First-principles data

HSE run on spinel Mg2GeO4, uniaxially strained by +3% along [001] finished: ρ_calc = 4.328 g/cc, ⟨dNN⟩ = 1.862 Å, minimum first-shell coordination distance d_min of Ge = 1.784 Å, maximum first-shell bond length around germanium = 1.784 Å, mean strain normal to the load axis = -0.805 % [lab value: unstrained Mg2GeO4 (spinel, Fd-3m): density = 4.389 g/cm³ (single crystal, 298 K)]
GGA-PBEsol run on chalcopyrite-type ZnSnSb2, +1.5% biaxial strain parallel to (110), zero out-of-plane strain finished: lowest Γ-point phonon frequency excluding acoustic modes (imaginary reported as negative) = 46.56 cm^-1
TASK run on Ag3GeO4 [P-43n] finished: computed band gap = 0.00 eV
r²SCAN run on monoclinic RbVCl6 [No. 12] finished: computed smallest direct gap = 1.031 eV
r2SCAN+rVV10 run on zirconium titanium tantalum oxide glass (Zr0.65Ti0.22Ta0.13O2.065) (remark: a learned potential made the glass; this method failed its lab check; its conductivities tend to be low) finished: κAF(100 K) = 0.473 W/(m·K), κAF(150 K) = 0.683 W/(m·K), κAF(200 K) = 0.837 W/(m·K), κAF(250 K) = 0.946 W/(m·K), κAF(400 K) = 1.12 W/(m·K), κAF(500 K) = 1.18 W/(m·K)
r²SCAN run on Sc6P2SbAs3 [Cm] finished: average of the 6 shortest interatomic distances from the Sc site = 2.747 Å
GGA-PBEsol run on tetragonal Y4Pt3Pd [No. 123] finished: lowest Γ-point phonon frequency excluding acoustic modes (imaginary reported as negative) = 29.26 cm^-1, phonon contribution to the basal-plane electrical resistivity at 300 K = 12.57 μΩ cm, c-axis electron-phonon resistivity at 300 K = 12.03 μΩ cm, electron-phonon mass enhancement parameter λ = 0.387, average distance an electron travels between collisions at 300 K = 8.181 nm
r2SCAN+rVV10 run on triclinic C14H15Cl2NS [No. 2] finished: shortest H–N bond length = 1.07 Å, shortest C–H bond length = 1.08 Å, NN C–C separation = 1.37 Å, shortest C–S bond length = 1.72 Å, shortest C–Cl bond length = 1.74 Å, shortest H–Cl bond length = 1.94 Å
r2SCAN with HSE06 band edges run on trirutile ZnTa2O6, interstitial zinc (Zn_i), in the growth limit that most favours this defect (remark: further charges may be stable) finished: defect formation energy with EF halfway between the VBM and CBM = -0.49 eV
r2SCAN+rVV10 run on hexagonal Ca6RhBi2 [No. 189] (remark: metallic, and in good metals electrons carry most of the heat) finished: B/G = 1.68, P-wave velocity VP = 3.88 km/s, transverse sound velocity = 2.24 km/s, average speed of sound = 2.48 km/s, TD = 238 K, minimum phonon thermal conductivity = 0.48 W/(m·K)
r2SCAN+rVV10 run on rhombohedral YGaSe2 [No. 166] finished: formation energy relative to the convex hull = 130 meV atom⁻¹, cohesive energy per atom = 4.60 eV/atom, ρ_calc = 5.05 g/cc
HSE run on triclinic Li2CaMo6Se8 [No. 1] finished: computed smallest valence-to-conduction band separation at the same k-point = 1.96 eV, computed band gap with SOC = 1.87 eV
r2SCAN+rVV10 run on monoclinic Sr4AsPBr2 [No. 10] finished: vibrational Helmholtz free energy at 50 K = 22 meV atom⁻¹, vibrational Helmholtz free energy at 100 K = 15 meV atom⁻¹, vibrational Helmholtz free energy at 200 K = -11 meV atom⁻¹, vibrational Helmholtz free energy at 298 K = -48 meV atom⁻¹, vibrational Helmholtz free energy at 600 K = -208 meV atom⁻¹, vibrational Helmholtz free energy at 1000 K = -479 meV atom⁻¹
r2SCAN with HSE06 band edges run on double perovskite Sr2ScTaO6 [No. 14], lanthanum replacing strontium (LaSr) (remark: further charges may be stable) finished: number of unpaired electrons per defect of charge +1 = 0.00, number of unpaired electrons per defect of charge 0 = 1
r²SCAN run on tetragonal HfPt5P [No. 123] finished: number of electrons in occupied 5d states per Hf atom = 2.9, centre of gravity of the occupied Hf 5d states with respect to the Fermi energy = -4.48 eV, number of electrons in occupied 5d states per Pt atom = 8.9, centre of gravity of the occupied Pt 5d states with respect to the Fermi energy = -4.31 eV, number of electrons in occupied 3p states per P atom = 3.5, centre of gravity of the occupied P 3p states with respect to the Fermi energy = -6.57 eV
r2SCANh run on triclinic Cu2ZnSnS3Se [No. 1], uniaxially strained by +1% along [010] finished: computed smallest direct gap = 1.007 eV
r²SCAN run on orthorhombic NbRuRhPt [No. 47] finished: magnitude of the Ru quadrupole coupling constant = 44.0 MHz, highest ν_NQR(Ru) = 13.2 MHz, Vzz(Rh) = 2.39 ×10²¹ V/m²
r²SCAN run on Ni27GaSi26 [Pm-3m], (211) surface, no spin (remark: perhaps lowered by a distortion) finished: γ_surf = 0.64 J m-2
r²SCAN run on orthorhombic YCoAl2 [No. 63], uniaxially strained by +0.5% along [100] finished: lowest Γ-point phonon frequency excluding acoustic modes (imaginary reported as negative) = 113.6 cm^-1
r²SCAN run on tetragonal Ni2IrGa3 [No. 123] finished: width of the hyperbolic frequency range = 0.00 eV, mean ε2 over 800–2500 nm (interband only, no Drude term) = 21
r²SCAN run on tetragonal MgCu6Si2 [No. 123] finished: avg. Bader vol. (Mg) = 6.4 Å^3, avg. Bader vol. (Cu) = 13.0 Å^3, avg. Bader vol. (Si) = 18.2 Å^3
r2SCAN with the coupling to phonons run on NiAl8Ge [P4/mmm], spin-orbit: if heavy finished: electronic heat capacity coefficient calculated with r2SCAN, after any correction for spin-orbit interaction = 11.96 mJ/(mol K²)
r²SCAN run on orthorhombic Sc2ZrRh3Si3 [No. 38] finished: magnitude of the Zr quadrupole coupling constant = 4.03 MHz, highest ν_NQR(Zr) = 1.19 MHz
HSE06 with spin-orbit coupling run on hexagonal MgHfS2 [No. 194] finished: computed band gap = 0.72 eV
r2SCAN+rVV10 run on monoclinic La4SiBiTe2 [No. 10] finished: DOS at the Fermi level (SOC included) = 0.31 per eV per atom
GGA-PBEsol run on monoclinic Ti2MoC [No. 12] finished: lowest Γ-point phonon frequency excluding acoustic modes (imaginary reported as negative) = 120.7 cm^-1
r2SCAN with HSE06 band edges run on zinc-blende GaAs [No. 216], lead replacing gallium (PbGa) finished: donor level (0/+) above Ev = 1.18 eV, donor level (0/+) below Ec = 0.17 eV [lab value: GaAs (F-43m): defect level below the conduction band = 0.00577 eV (for Pb, donor), defect level below the conduction band = 5.752 meV, or 0.005752 eV (for Pb, donor, Ga site)]
r2SCAN with HSE06's shift run on Ge-Se-S glass (34 at.% Se and 28 at.% S, balance Ge) (remark: a learned potential made the glass) finished: n at 1550 nm = 2.497
r2SCAN+rVV10 with HSE06 band edges run on barium orthostannate (001) (I4/mmm) covered by yttrium disilicide (10-10) (P6/mmm) (remark: this method failed a lab check: a barrier's change between two metals on one substrate) finished: ΦBn = 0.331 eV, ΦBp = 4.09 eV
optB88-vdW run on tetragonal MgTiRu2 [No. 123] finished: N(E) within ~0.2 eV of EF = 0.925 states/eV per atom, avg. Fermi velocity vF = 3.953 10⁵ m/s
HSE run on monoclinic Ba2SrWO6 [No. 14] finished: computed band gap = 4.39 eV
r2SCAN+rVV10 run on monoclinic C14H14N4O4Zn [No. 9] finished: elastic constant C44 = 3.4 GPa, elastic constant C55 = 5.2 GPa, elastic constant C66 = 4.9 GPa, elastic constant C15 = -1.8 GPa, elastic constant C25 = -1.9 GPa, elastic constant C35 = -2.9 GPa